DFT results

r²SCAN gives Mg2Rh3O8 [C2/m] (at 600 K) a frequency below which phonons contribute 50% of κ_L of 81 cm⁻¹ and a frequency below which phonons contribute 90% of κ_L of 190 cm⁻¹.
r2SCAN+rVV10 predicts that PdAuTe4 [C2/m] has a number of electrons in occupied 4d states per Pd atom of 9.1, a Pd 4d-band center vs. E_F (occupied states) of -3.76 eV, a number of electrons in occupied 5d states per Au atom of 9.5, an Au 5d-band center vs. E_F (occupied states) of -5.02 eV, a number of electrons in occupied 5s states per Te atom of 1.9 and a Te 5s-band center vs. E_F (occupied states) of -11.69 eV.